Calculated properties

Q: What does HSEsol give for chalcopyrite cadmium germanium phosphide?
A: The unit cell volume (16 atoms) is 350.1 Å³.

Q: What does PET-OMat-S (machine-learned potential) give for Pt2NiCuAl2 [R3m]?
A: The unit cell volume (hexagonal axes) is 296.7 Å³ and the number of formula units Z is 3.

Task: estimate the r2SCAN result for WIr7 [Fm-3m].
Answer: unit cell volume (Z = 4) 461.6 Å³

Q: What does HSE06 give for CaAgInSe3 [Cm]?
A: The unit cell volume is 368.3 Å³ and the number of atoms in the cell is 12.

Q: What does PBE give for AgCuAl2 [P3m1]?
A: The unit cell volume is 62.55 Å³ and the number of formula units Z is 1.

Task: estimate the r2SCAN+rVV10 result for CaBiO2I [I4mm].
Answer: unit cell volume 210.3 Å³ and number of atoms in the cell 10

Q: What does PBE give for halite (table salt)?
A: The unit cell volume is 186.1 Å³, the number of formula units Z is 4 and the volume per atom is 23.27 Å³.

Task: estimate the r2SCAN result for Sr2MgIrGa2 [Ibam].
Answer: unit cell volume (Z = 4) 603.4 Å³